triiron boride (Fe3B) (No. 121), under biaxial strain of -3.6% in the (100) plane / PBEsol+DMFT / γel 36.772 mJ/(mol K²)
LaCrC2 (No. 38) / PBEsol+DMFT / γel 18.508 mJ/(mol K²)
ZrIrPdAl (No. 216), (1 1 0) facet, t_film = 6.7 Å / PBEsol+DMFT / γel 5.864 mJ/(mol K²)
NiIr7 (Fm-3m) / PBEsol+DMFT / γel 41.840 mJ/(mol K²)
D022 VPt3 (No. 139), under biaxial strain of -0.75% in the (100) plane / PBEsol+DMFT / γel 16.096 mJ/(mol K²)
MoSi3C4 (Amm2), at 6 GPa / PBEsol+DMFT / γel 6.872 mJ/(mol K²)
CrCo2 (No. 71) / PBEsol+DMFT / γel 18.171 mJ/(mol K²)
TiBr2Cl (No. 38), under biaxial strain of -1% in the (100) plane / PBEsol+DMFT / γel 16.100 mJ/(mol K²)
Y3RuSn3Ge2 (No. 189), [1-100] axis strained uniaxially by +1.5% / PBEsol+DMFT / γel 10.962 mJ/(mol K²)
NbMnCoPt (Pmmm) / PBEsol+DMFT / γel 42.76 mJ/(mol K²)
NbIr (No. 11) / PBEsol+DMFT / γel 3.204 mJ/(mol K²)
Hf2CoMg (No. 216) / PBEsol+DMFT / γel 21.612 mJ/(mol K²)
LaCo2Ag (No. 123) / PBEsol+DMFT / γel 75.96 mJ/(mol K²)
PtNiGe (No. 129) / PBEsol+DMFT / γel 0.939 mJ/(mol K²)
MnCoSi2 (No. 123) / PBEsol+DMFT / γel 2.908 mJ/(mol K²)
titanium diselenide (TiSe2) (No. 186), under biaxial strain of +1.6% in the (0001) plane / PBEsol+DMFT / γel 1.545 mJ/(mol K²)